compound; symmetry; system; functional; remark; result; experiment
rhombohedral CaGe(BO3)2; R-3, #148; V_B; r2SCAN with HSE06 band edges; -; "(+2/+1) level relative to the valence band maximum 1.25 eV; (+2/+1) level's depth below the conduction band minimum 5.46 eV; (+1/−1) level relative to the valence band maximum 2.94 eV; (+1/−1) level's depth below the conduction band minimum 3.76 eV; (−1/−2) level relative to the valence band maximum 3.53 eV; (−1/−2) level's depth below the conduction band minimum 3.17 eV"; -
amorphous AlN; -; interstitial C, mean over sites; DFT-HSE06; "this method failed its lab check in oxides; a learned potential made the glass"; "(0/−3) level relative to the valence band maximum 2.85 eV; (0/−3) level's depth below the conduction band minimum 0.66 eV"; -
orthorhombic La2NBr2F; Ibam, #72; Zr_La; DD-RSH-CAM; further charges may be stable; "(+1/0) level relative to the valence band maximum 3.68 eV; donor ionization energy (+1/0) 0.88 eV"; -
4H-SiC; P63mc; C on Si's site next to Ti on Si's site; DFT-r2SCAN; -; acceptor ionization energy (0/−1) 2.54 eV; -
orthorhombic strontium hafnate; Pnma, #62; Li_Sr; DD-RSH-CAM; -; "(+1/0) level relative to the valence band maximum 1.48 eV; donor ionization energy (+1/0) 5.73 eV; acceptor ionization energy (0/−1) 1.90 eV; (0/−1) level's depth below the conduction band minimum 5.31 eV"; -
monoclinic Ca3Ga2N4; C2/c, #15; Ga_N, site 8f at 0.12 0.33 0.02; DD-RSH-CAM; further charges may be stable; "(+4/+1) level relative to the valence band maximum 1.21 eV; (+4/+1) level's depth below the conduction band minimum 2.32 eV; (+1/0) level relative to the valence band maximum 1.59 eV; donor ionization energy (+1/0) 1.95 eV; acceptor ionization energy (0/−1) 2.18 eV; (0/−1) level's depth below the conduction band minimum 1.36 eV"; -
Co3InSnS2; R-3m; interstitial H; r2SCAN with HSE06 band edges; -; "(+1/0) level relative to the valence band maximum 0.41 eV; donor ionization energy (+1/0) 0.31 eV"; -
amorphous ZrO2; -; S on Zr's site, mean over sites; DFT-HSE06; "this method failed its lab check; a learned potential made the glass"; "(+2/0) level relative to the valence band maximum 2.62 eV; (+2/0) level's depth below the conduction band minimum 2.59 eV"; -
orthorhombic dibarium silicide (Ba2Si); Pnma, #62; K_Ba, site 4c at 0.02 0.25 0.17; DFT-HSE06; -; "acceptor ionization energy (0/−1) 0.00 eV; (0/−1) level's depth below the conduction band minimum 0.30 eV"; -
orthorhombic Ba2TiS4; Pnma, #62; V_S, site 8d at 0.17 0.51 0.65; DFT-HSE06; "further charges may be stable; From another starting structure this defect rearranged the whole cell, so a lower form exists, its energies are upper limits, and its levels may be wrong"; "(+2/+1) level relative to the valence band maximum 0.60 eV; (+2/+1) level's depth below the conduction band minimum 2.36 eV; (+1/0) level relative to the valence band maximum 2.69 eV"; -
hexagonal boron nitride (BN); P63/mmc, #194; C_N; r2SCAN+rVV10 with HSE06 band edges; "further charges may be stable; The perfect crystal gains by a distortion that a defect or a carrier set off in another calculation, so it is probably unstable at 0 K, and these numbers are for the undistorted form"; "acceptor ionization energy (0/−1) 2.42 eV; (0/−1) level's depth below the conduction band minimum 2.35 eV"; -
monoclinic Mg2ZnTe3; Cc, #9; Fe_Mg, site 4a at 0 0.08 0; DFT-HSE06; -; "(+1/0) level relative to the valence band maximum 0.13 eV; donor ionization energy (+1/0) 2.80 eV; acceptor ionization energy (0/−1) 2.43 eV; (0/−1) level's depth below the conduction band minimum 0.50 eV"; -
cubic zinc telluride (ZnTe); F-43m, #216; P_Te; r2SCAN+rVV10 with HSE06 band edges; -; "acceptor ionization energy (0/−1) 0.07 eV; (0/−1) level's depth below the conduction band minimum 2.24 eV"; ZnTe (F-43m): defect level above the valence band 63 meV (for P, acceptor, anion site), defect level above the valence band 63.5 meV (for P, acceptor)
tetragonal LiCuO; I4/mmm, #139; Mg_Cu; DFT-HSE06; -; "(+1/0) level relative to the valence band maximum 1.84 eV; donor ionization energy (+1/0) 0.45 eV"; -
triclinic GaSe2; P1, #1; H_i; r2SCAN+rVV10 with HSE06 band edges; -; "(+1/0) level relative to the valence band maximum 0.72 eV; donor ionization energy (+1/0) 0.88 eV; acceptor ionization energy (0/−1) 1.14 eV; (0/−1) level's depth below the conduction band minimum 0.46 eV"; -
baddeleyite-type hafnium oxide; -; In_Hf-Cu_i pair; PBE0; the host may rearrange around In_Hf–Cu_i(-2); (0/−2) level relative to the valence band maximum 5.40 eV; -